Computed values

DFT-PBEsol run on Nb3Mn5Co3Ga (P3m1, no. 156) finished: unit cell volume (12 atoms) = 146.9 Å³, volume per atom = 12.25 Å³
r²SCAN+rVV10 run on iodine(III) oxide (Cmcm, no. 63) finished: unit cell volume (20 atoms) = 386.4 Å³
MACE-MPA-0 (machine-learned potential) run on La6Al2O (Fm-3m) finished: unit cell volume = 1020 Å³, number of formula units Z = 4
vdW-DF-C09 run on In2NSb (P-4m2, no. 115) finished: unit cell volume = 97.36 Å³, number of formula units Z = 1
PET-OMat-S (machine-learned potential) run on Ta2MoCo (P4/mmm, no. 123) finished: unit cell volume = 62.71 Å³, number of formula units Z = 1, volume per atom = 15.68 Å³
DFT (r2SCAN) run on CsTe4 (I4/mmm, no. 139) finished: unit cell volume (Z = 2) = 386.6 Å³
DFT (r2SCAN) run on titanium digermanide (Pnma, no. 62) finished: unit cell volume (Z = 4) = 196.7 Å³, volume per atom = 16.39 Å³
DFT-PBE run on ZrTiN2 (C2/m, no. 12) finished: unit cell volume (24 atoms) = 261.7 Å³
DFT (r2SCAN) run on Mg16GaAl12 (Cm, no. 8) finished: unit cell volume = 1133 Å³, number of formula units Z = 2
PET-OMAD-S (machine-learned potential) run on Ge3Si3N8 (R-3m, no. 166) finished: unit cell volume (hexagonal axes, 42 atoms) = 383.1 Å³, volume per atom = 9.122 Å³
DFT (r2SCAN) run on B3GaP4 (P3m1) finished: unit cell volume = 108.7 Å³, number of formula units Z = 1, volume per atom = 13.59 Å³
DFT (r2SCAN) run on Sn2TaNbO7 (Cm, no. 8) finished: unit cell volume = 311.0 Å³, number of formula units Z = 2
DFT-PBE run on LaZnSn (P6_3/mmc, no. 194) finished: unit cell volume = 159.5 Å³, number of atoms in the cell = 6
DFT (r2SCAN) run on CuZr2MoN4 (P-1, no. 2) finished: unit cell volume = 791.0 Å³, number of atoms in the cell = 64
DFT-PBEsol run on TaNi2 (P6/mmm, no. 191) finished: unit cell volume = 38.09 Å³, number of atoms in the cell = 3
DFT (r2SCAN) run on Mn2Co4SnSb (P4/mmm, no. 123) finished: unit cell volume (8 atoms) = 105.7 Å³, volume per atom = 13.21 Å³